{"formula": "PdPtS₂(100)", "sg": "Pmmm", "xc": "DFT (r2SCAN)", "surface formation energy [J/m²]": 0.82}
{"formula": "Hf₃C₂O(10-1)", "sg": "C2/m", "xc": "r²SCAN+rVV10", "surface formation energy [J/m²]": 2.13}
{"formula": "Sr₅Al₅Sn(10-11)", "sg": "P-6m2", "xc": "DFT (r2SCAN)", "surface formation energy [J/m²]": 0.77}
{"formula": "Ta3Mo4", "sg": "R-3m", "case": "(10-11) surface, 11.4 Å film", "xc": "N12", "remark": "doubtful: it includes the strain energy of another functional's geometry", "surface formation energy [J/m²]": 3.50}
{"formula": "ordered GeSe₀.₇₅S₀.₂₅(1-12)", "sg": "P-1", "case": "SeS-terminated, with 2 Se and 4 Ge beneath", "xc": "r²SCAN+rVV10", "surface formation energy [J/m²]": 0.36}
{"formula": "Ba₃PbMgUO₉(101)", "sg": "P4/nmm", "xc": "DFT (r2SCAN)", "surface formation energy [J/m²]": 1.02}
{"formula": "LaZnSi(11-20)", "sg": "P6₃/mmc", "case": "d_slab = 4.2 Å", "xc": "hybrid DFT (HSE06)", "remark": "doubtful: it includes the strain energy of another functional's geometry", "surface formation energy [J/m²]": 1.25}
{"formula": "Mn2Ga2Ge", "sg": "P-3m1", "case": "(10-10) surface, 7.1 Å film", "xc": "hybrid DFT (HSE06)", "remark": "doubtful: it includes the strain energy of another functional's geometry", "surface formation energy [J/m²]": 0.82}